| crystal | symmetry | theory | result |
|---|---|---|---|
| NaEuO(SO₄) | No. 67 | r2SCAN meta-GGA | unit cell volume 428.2 Å³; number of formula units Z 4 |
| Ba2HfZrP4 | P2/m | BEEF-vdW | unit cell volume 198.5 Å³; number of atoms in the cell 8 |
| Ti₂NSb | No. 160 | HSE12 | cell volume V (hexagonal axes) 169.5 Å³; number of atoms in the cell 12 |
| K₂LiAlH₃F₃ | No. 166 | r2SCAN+rVV10 | unit cell volume (hexagonal axes) 720.6 Å³; number of atoms in the cell 60; volume per atom 12.01 Å³ |
| SnSiGe₂ | No. 186 | DFT (PBEsol) | unit-cell volume 199.5 Å³; number of formula units Z 2; volume per atom 24.94 Å³ |
| Cd₂HfTiO₆ | No. 146 | r2SCAN meta-GGA | conventional cell volume (hexagonal axes) 375.4 Å³; number of formula units Z 3 |
| BaNiSi | No. 129 | HSE06 hybrid DFT | volume of the unit cell 162.8 Å³; number of formula units Z 2 |
| ScRhAu2 | P4/mmm | DFT-LDA | cell volume V (Z = 1) 63.62 Å³ |
| ZnCu2Al2S6 | P1 | DFT (PBEsol) | unit cell volume 210.9 Å³; number of formula units Z 1; volume per atom 19.18 Å³ |
| NaHS | No. 63 | HSE06 hybrid DFT | unit cell volume 205.8 Å³; number of formula units Z 4 |
| ScAl₂BN₄ | No. 6 | DFT (PBEsol) | unit cell volume 80.75 Å³; number of atoms in the cell 8 |
| Sc₃NiIn₂ | No. 123 | r2SCAN meta-GGA | unit cell volume 120.5 Å³; number of atoms in the cell 6 |
| WRuNi2 | P4/mmm | MACE-MPA-0 (machine-learned potential) | volume of the unit cell (4 atoms) 50.93 Å³; volume per atom 12.73 Å³ |
| ZrSiN₂O | No. 9 | DFT (PBEsol) | conventional cell volume 309.7 Å³; number of formula units Z 4; volume per atom 15.49 Å³ |
| Eu2Pd4AsP3 | Amm2 | HSE06 hybrid DFT | unit cell volume 354.9 Å³; number of formula units Z 2 |
| WGe₂ | No. 62 | r2SCAN meta-GGA | unit cell volume 188.8 Å³; number of formula units Z 4 |
| AgHgS | C2/m | r2SCAN meta-GGA | volume of the conventional unit cell 290.0 Å³; number of atoms in the cell 12 |
| Ca3Ga3TaSi2O14 | P321 | B3LYP | unit cell volume (23 atoms) 292.8 Å³ |
| Au | Im-3m | revPBE | cell volume 36.62 Å³; number of atoms in the cell 2 |
| wurtzite AlP | No. 186 | DFT (PBEsol) | unit cell volume (Z = 2) 81.88 Å³ |
| Mg₂AlIn₃Te₈ | No. 5 | HSE06 hybrid DFT | volume of the unit cell 984.6 Å³; number of formula units Z 2 |
| ZrSi5N8 | Pm | PET-MAD-S 1.6 (machine-learned potential) | volume of the unit cell 160.7 Å³; number of formula units Z 1 |
| NaGaWO₅ | No. 15 | r2SCAN meta-GGA | volume of the conventional unit cell (Z = 4) 408.6 Å³ |
| cubic Ag₂O | No. 224 | DFT-LDA | conventional cell volume (6 atoms) 102.0 Å³ |